Calculated properties

We ran r2SCAN on aragonite-type LaBO3 and found that its total spin moment per formula unit is 0.00 μB.
When Hf3ZrC4 (Pm-3m) is calculated with PBEsol, the total spin moment per formula unit is 0.00 μB.
We ran r2SCAN on tetragonal LiCuAl2S4 (I-4) and found that its total spin moment per formula unit is 0.00 μB.
We ran PBE on tetragonal Ca2Er2Mg3 (I4/mmm) (remark: 4f moments left out) and found that its total spin moment per formula unit is 0.00 μB.
When orthorhombic Ba2Fe4P3Br3 (Amm2) is calculated with r2SCAN (remark: another spin order may be lower), the total spin moment per formula unit is 12.29 μB.
When monoclinic CoNiAl2 (P2/m) is calculated with PBE, the total spin moment per formula unit is 0.14 μB.
We ran r²SCANh on Sr3PbH2 (Cmcm) and found that its total spin moment per formula unit is 0.00 μB.
We ran r²SCAN+rVV10 on NaCdSb (F-43m) and found that its total spin moment per formula unit is 0.00 μB.
When orthorhombic NiSO4 (Cmcm) is calculated with PBE0 (remark: in its own antiferromagnetic order), the total spin moment per formula unit is 0.00 μB.
We ran PBEsol on cubic CaZr20Nb6N27 (Fm-3m) and found that its total spin moment per formula unit is 0.00 μB.
We ran PBEsol on trigonal WHfMoO6 (P312) (remark: doubtful; another spin order may be lower) and found that its total spin moment per formula unit is 1.76 μB.
When rhombohedral Y3TiO6 (R3) is calculated with HSEsol (remark: another spin order may be lower), the total spin moment per formula unit is 1.0 μB.
We ran LDA on orthorhombic V2Cr2Al5 (Immm) and found that its total spin moment per formula unit is 0.00 μB.
We ran HSE06 on monoclinic ZrW2O8 (C2/c) and found that its total spin moment per formula unit is 0.00 μB.
When SnMoO4 (P213) is calculated with r²SCAN+rVV10, the total spin moment per formula unit is 0.00 μB.
When cubic SnFe3 (Pm-3m) is calculated with PBEsol, the total spin moment per formula unit is 6.48 μB.
When monoclinic V4Se3S5 (Cm) is calculated with LDA (remark: another spin order may be lower), the total spin moment per formula unit is 1.46 μB.
We ran r²SCAN+D4 on orthorhombic AuPTe (P212121) and found that its total spin moment per formula unit is 0.00 μB.
We ran r2SCAN on rhombohedral Zr7SnV16O56 (R-3) and found that its total spin moment per formula unit is 0.00 μB.
When GaSeBr (R3m) is calculated with HSE06+D3, the total spin moment per formula unit is 0.00 μB.
We ran PBEsol on orthorhombic LaLu2Pt2 (Pnma) and found that its total spin moment per formula unit is 0.00 μB.
We ran r2SCAN on rhombohedral Ir3Te8 (R-3) and found that its total spin moment per formula unit is 0.00 μB.
When Zn5CrSn5N12 (Pc) is calculated with r2SCAN, the total spin moment per formula unit is 0.00 μB.
When lambda-MnO2 is calculated with WC (remark: not the ground state), the total spin moment per formula unit is 3.00 μB.